Simulation summary

compound & space group & functional & result & measured \\
\hline
Cs$_{2}$HgTaBr$_{6}$ & Pmmn, No. 59 & r2SCAN+rVV10 & energy above the convex hull 114 meV per atom; cohesive energy E$_{c}$ 3.25 eV per atom; mass density 4.61 g/cm³; heat of formation with spin-orbit effects included -1.288 eV per atom & - \\
CsPbInSe$_{3}$ & Cmcm, No. 63 & r2SCAN+rVV10 & energy above the convex hull 59 meV per atom; cohesive energy E$_{c}$ 3.38 eV per atom; mass density 5.63 g/cm³; heat of formation with spin-orbit effects included -0.898 eV per atom & - \\
C$_{8}$H$_{13}$CdCl$_{2}$N$_{5}$O$_{4}$ & P$\bar{1}$, No. 2 & r2SCAN+rVV10 & energy above the convex hull 163 meV per atom; cohesive energy E$_{c}$ 4.47 eV per atom; mass density 2.15 g/cm³ & - \\
Rb$_{2}$TlCrBr$_{6}$ & P2$_{1}$/c, No. 14 & r2SCAN+U+rVV10 & energy above the convex hull 29 meV per atom; mass density 4.51 g/cm³; heat of formation with spin-orbit effects included -1.368 eV per atom & - \\
Na8P2S & C2/m & r2SCAN meta-GGA & energy above the convex hull 33 meV per atom; cohesive energy E$_{c}$ 2.32 eV per atom; mass density 1.85 g/cm³ & - \\
BiSnSbO$_{6}$ & P312, No. 149 & r2SCAN meta-GGA & energy above the convex hull 30 meV per atom; cohesive energy E$_{c}$ 4.40 eV per atom; mass density 7.34 g/cm³; heat of formation with spin-orbit effects included -1.535 eV per atom & - \\
Ag$_{2}$Al$_{2}$SeS$_{3}$ & C2, No. 5 & r2SCAN meta-GGA & energy above the convex hull 3 meV per atom; cohesive energy E$_{c}$ 3.91 eV per atom; mass density 4.19 g/cm³ & - \\
Cu(BF4)2 & C2/m & r2SCAN+rVV10 & energy above the convex hull 42 meV per atom; cohesive energy E$_{c}$ 4.84 eV per atom; mass density 3.14 g/cm³ & - \\
K$_{2}$LiCuF$_{6}$ & Fm$\bar{3}$m, No. 225 & r2SCAN meta-GGA & energy above the convex hull 0.0 meV per atom; cohesive energy E$_{c}$ 3.87 eV per atom; mass density 3.54 g/cm³ & - \\
C$_{12}$H$_{8}$CdN$_{2}$O$_{3}$S$_{2}$ & P$\bar{1}$, No. 2 & r2SCAN+rVV10 & energy above the convex hull 218 meV per atom; cohesive energy E$_{c}$ 5.13 eV per atom; mass density 2.27 g/cm³ & - \\
RbScHBP$_{2}$O$_{9}$ & P$\bar{1}$, No. 2 & r2SCAN meta-GGA & energy above the convex hull 0.0 meV per atom; cohesive energy E$_{c}$ 5.70 eV per atom; mass density 3.11 g/cm³ & - \\
ScAlF$_{6}$ & R$\bar{3}$, No. 148 & r2SCAN meta-GGA & energy above the convex hull 0.0 meV per atom; cohesive energy E$_{c}$ 5.68 eV per atom; mass density 2.96 g/cm³ & - \\
C24H32Br2N4O6 & P-1 & r2SCAN+rVV10 & energy above the convex hull 177 meV per atom; cohesive energy E$_{c}$ 4.68 eV per atom; mass density 1.69 g/cm³ & - \\
C$_{4}$H$_{10}$BN$_{3}$ & P2$_{1}$/c, No. 14 & r2SCAN+rVV10 & energy above the convex hull 319 meV per atom; cohesive energy E$_{c}$ 4.23 eV per atom; mass density 1.22 g/cm³ & - \\
cadmium selenide & P4$_{2}$/mnm, No. 136 & r2SCAN+rVV10 & energy above the convex hull 48 meV per atom; cohesive energy E$_{c}$ 2.69 eV per atom; mass density 5.33 g/cm³ & CdSe (P63mc): cohesive energy 108.8 kcal/mol, density 5.74 g/cm³ (300 K) \\
NpH2Br8 & C2/m & r2SCAN+rVV10 & energy above the convex hull 46 meV per atom; cohesive energy E$_{c}$ 2.73 eV per atom; mass density 4.43 g/cm³; heat of formation with spin-orbit effects included -0.797 eV per atom & - \\